DFT results

According to MACE-MPA-0 (machine-learned potential), Ti3Cu4Ge2 [P-62m] has a formation enthalpy of -0.34 eV/atom.
According to DFT-r2SCAN, Ag substituting for In (Ag_{In}) in melt-quenched amorphous In–Ga–Zn–O (14.3 at.% In, 14.3 at.% Ga, 14.3 at.% Zn and 57.1 at.% O) (site-averaged, EF at VBM, μ from fcc Ag and tetragonal In) (remark: the same calculation in HSE06 failed its lab check; a learned potential made the glass) has a ΔE_f (charge state +1) of 4.76 eV, a ΔE_f (charge state 0) of 4.73 eV, a ΔE_f (charge state -1) of 5.59 eV and a ΔE_f (charge state -2) of 6.94 eV.
At the r2SCAN+rVV10 level, a-Al0.67B0.33O0.78N0.48 (remark: a learned potential made the glass) shows a longitudinal sound velocity of 8.59 km/s and a transverse sound speed c_T of 4.79 km/s.
According to a dielectric-dependent hybrid with spin–orbit coupling, β-Ga2O3/β-Al1.5In0.5O3 on β-Al0.5In0.25Ga1.25O3(010) has a conduction band offset ΔE_c (positive if lower in β-Ga2O3) of 0.823 eV, a calculated band gap of β-Ga2O3 of 4.993 eV and a calculated band gap of β-Al1.5In0.5O3 of 6.049 eV.
At the r2SCAN with spin–orbit coupling level, electrons in Mg4ZnSe5 [R3m] shows a Seebeck coefficient at 300 K and a carrier concentration of 1e+18 cm⁻³ of -299 uV/K, a Seebeck coefficient at 300 K and a carrier concentration of 1e+19 cm⁻³ of -127 uV/K and a Seebeck coefficient at 300 K and a carrier concentration of 1e+20 cm⁻³ of -30 uV/K.
At the DFT-r2SCAN level, ScNi3As2 [C2/m] shows a density of states at the Fermi energy of 0.52 per eV per atom.
At the r2SCAN+rVV10 level, C6H5BrN2O [P21/c] shows a bulk modulus divided by modulus of rigidity of 3.50, a longitudinal wave speed c_L of 3.02 km/s, a speed of sound (transverse waves) of 1.37 km/s, an average acoustic velocity of 1.55 km/s, a Debye temperature (Θ_D) of 206 K and a minimal lattice thermal conductivity (k_min) of 0.64 W/m·K.
According to DFT-r2SCAN, Sr4Pt3P [Pmm2] has a formation enthalpy of -0.97 eV/atom.
At the r2SCAN+U level, the MnIn2O4(210) surface [Fd-3m] shows a surface energy γ of 1.40 J m-2.
According to PET-OMAD-S (machine-learned potential), ZrVMo [P3m1] (same cell size and shape as ZrNbMo) has a lowest zone-centre optic mode frequency (negative when imaginary) of 141.0 1/cm.
At the DFT-r2SCAN level, LiBeBO3 [P-1] shows a root-mean-square displacement of lithium atoms along a at 298 K of 0.093 Å, a √⟨u_b²⟩ of Li at 298 K of 0.098 Å, an rms displacement of Li along c at 298 K of 0.116 Å, a root-mean-square displacement of beryllium atoms along a at 298 K of 0.073 Å, a √⟨u_b²⟩ of Be at 298 K of 0.072 Å and an rms displacement of Be along c at 298 K of 0.093 Å.
According to DFT-r2SCAN, Mg6NiIn3 [Pnnm] has an intraband plasma frequency of 4.74 eV, an rms electron group velocity at E_F of 7.20 ×10⁵ m/s, a ρλ of 16.7 ×10⁻¹⁶ Ω m², a smallest principal plasma frequency of 4.16 eV, a largest principal plasma frequency of 5.55 eV and a ρ_0λ along the best axis of 12.4 ×10⁻¹⁶ Ω m².
According to r2SCAN+rVV10, RbMg2Cl5 [Cmcm] has a valence-band separation E_v1 − E_v2 of 0.24 eV.
According to the Boltzmann equation for a metal (on r2SCAN's electron-phonon coupling, with PBEsol's spin-orbit correction), Ba3Pd4Sb4 [C2/m] has an electron mean free path λ at 300 K (r2SCAN, with any SOC correction) of 4.4 nm, a r2SCAN electron-phonon resistivity at 300 K, SOC-corrected where applicable of 68.01 μΩ-cm, a r2SCAN resistivity of a square wire of width 8 nm at 300 K, including any spin-orbit correction of 64.2 μΩ-cm, an electron mean free time in the Drude model at 300 K of 8.7 fs, a r2SCAN electrical resistivity anisotropy ratio (max/min, including any SOC correction) of 2.74 and a r2SCAN electron-phonon resistivity at 300 K in the lowest-resistivity direction, including any SOC correction of 46.02 μΩ-cm.
According to r2SCAN+U, KSrCeCl6 [P-31c] has an energy above hull (E_hull) of 52 meV atom⁻¹ and a density ρ of 2.57 g/cm3.
At the r2SCAN+U level, Co2AlO4 [Imma] shows a shear modulus of 94.3 GPa, a modulus of elasticity of 246 GPa, a Poisson's ratio (μ) of 0.31, a density ρ of 5.23 g/cm3, a bulk modulus −V(∂P/∂V) of 212 GPa and a universal anisotropy of 0.62.